When Rb2Am3O6 (C2/m) is calculated with r²SCAN, the N(E<sub>F</sub>) is 0.34 per eV per atom.